We ran GGA-PBE on hexagonal niobium disilicide and found that its total spin moment per formula unit is 0.00 μB. We ran revTPSS on NiAs-type iron(II) selenide (remark: other calculations of this phase find no net moment) and found that its total spin moment per formula unit is 2.46 μB. When NaCu3Re4O12 (Im-3) is calculated with r²SCAN (remark: the magnetic order is undecided), the total spin moment per formula unit is 2.0 μB. We ran r²SCAN+U+rVV10 on CrSn2F6 (#2) and found that its total spin moment per formula unit is 0.00 μB. We ran r²SCAN+U on CoZrRuO6 (#10) and found that its total spin moment per formula unit is 0.00 μB. We ran HSE on Ag4Zn7In4SnTe16 (#82) and found that its total spin moment per formula unit is 0.00 μB. When Sr10MgRu4O20 (#87) is calculated with r²SCAN, the total spin moment per formula unit is 0.00 μB. We ran r²SCAN on Ir2Si (Pnma) and found that its total spin moment per formula unit is 0.00 μB.